rock-salt MnN by r2SCAN -> total magnetic moment 0.00 μB/formula unit
Zr3Ti in Pmmn by r2SCAN -> magnetic moment 0.00 μB per formula unit
LiTiCl3 in P6322 by r²SCAN+U (remark: the magnetic order is undecided) -> magnetic moment per formula unit 0.00 μB
orthorhombic CrVO4 by PBEsol (remark: other calculations of this phase find no net moment) -> net magnetic moment per formula unit 3.0 μB
orthoferrite TbFeO3 by BLYP (remark: in its own antiferromagnetic order; 4f moments left out) -> magnetic moment 0.00 μB per formula unit
tetragonal vanadium niobium oxide VNbO4 in I41/a by BEEF-vdW -> net magnetic moment 2.00 μB per formula unit
trigonal copper cobalt fluoride Cu2CoF6 in P-3m1 by PBE+U (remark: another spin order may be lower) -> total spin moment 5.00 μB/formula unit
rhombohedral BaCe(CO3)2F in R-3m by r²SCAN+rVV10 (remark: the magnetic order is undecided) -> magnetic moment 1.00 μB per formula unit